r2SCAN run on Hf5VSb2 (I4/mcm) finished: interband part of Im ε(ω) at a photon energy of 0.5 eV = 31, interband part of Im ε(ω) at a photon energy of 0.75 eV = 27, interband part of Im ε(ω) at a photon energy of 1 eV = 32, interband part of Im ε(ω) at a photon energy of 1.25 eV = 30, interband part of Im ε(ω) at a photon energy of 1.5 eV = 27, interband part of Im ε(ω) at a photon energy of 2 eV = 21
r2SCAN run on Sc2MgPd2 (Immm) finished: interband part of Im ε(ω) at a photon energy of 0.5 eV = 49, interband part of Im ε(ω) at a photon energy of 0.75 eV = 45, interband part of Im ε(ω) at a photon energy of 1 eV = 38, interband part of Im ε(ω) at a photon energy of 1.25 eV = 24, interband part of Im ε(ω) at a photon energy of 1.5 eV = 16, interband part of Im ε(ω) at a photon energy of 2 eV = 11